Task: estimate the r²SCAN result for LiP5 [Pna21] (remark: signs depend on the cell's orientation).
Answer: Pockels coefficient (r33) -1.51 pm/V, Pockels coefficient (r42) 0.86 pm/V, Pockels coefficient (r51) 0.35 pm/V, Pockels coefficient (r23) -0.18 pm/V and Pockels coefficient (r13) -0.11 pm/V

Q: What does r²SCAN and r²SCAN+rVV10 give for Bi3InSe6 [R3m] (remark: signs depend on the cell's orientation)?
A: The Pockels coefficient (r33) is -2.14 pm/V, the Pockels coefficient (r22) is -1.43 pm/V, the Pockels coefficient (r51) is 1.25 pm/V and the Pockels coefficient (r13) is -0.03 pm/V.

Task: estimate the r²SCAN and r²SCAN+rVV10 result for C2H6KN4O4P [Fdd2] (remark: signs depend on the cell's orientation).
Answer: Pockels coefficient (r42) 1.51 pm/V, Pockels coefficient (r13) -1.43 pm/V, Pockels coefficient (r51) -1.26 pm/V, Pockels coefficient (r23) 0.68 pm/V and Pockels coefficient (r33) -0.07 pm/V

Q: What does r²SCAN give for Er3CuSiS7 [P63] (remark: signs depend on the cell's orientation)?
A: The Pockels coefficient (r33) is -1.35 pm/V, the Pockels coefficient (r13) is 0.92 pm/V, the Pockels coefficient (r51) is 0.10 pm/V and the Pockels coefficient (r41) is -0.01 pm/V.

Q: What does r²SCAN give for BaSrW2O8 [I-4m2] (remark: signs depend on the cell's orientation)?
A: The Pockels coefficient (r13) is 0.30 pm/V and the Pockels coefficient (r51) is -0.23 pm/V.

Task: estimate the r²SCAN result for ordered Sr0.25Ca0.75HfO3 [Pm] (remark: signs depend on the cell's orientation).
Answer: Pockels coefficient (r11) -0.77 pm/V, Pockels coefficient (r62) 0.48 pm/V, Pockels coefficient (r42) -0.32 pm/V, Pockels coefficient (r31) 0.23 pm/V, Pockels coefficient (r53) 0.22 pm/V and Pockels coefficient (r51) -0.19 pm/V

Q: What does r²SCAN and r²SCAN+rVV10 give for zinc-blende CdSe [F-43m] (remark: signs depend on the cell's orientation)?
A: The Pockels coefficient (r41) is -4.03 pm/V.

Task: estimate the r²SCAN result for YBiMg2O6 [R3] (remark: signs depend on the cell's orientation).
Answer: Pockels coefficient (r13) -4.64 pm/V, Pockels coefficient (r22) -2.61 pm/V, Pockels coefficient (r33) 2.35 pm/V, Pockels coefficient (r51) -1.16 pm/V, Pockels coefficient (r11) -0.78 pm/V and Pockels coefficient (r41) 0.52 pm/V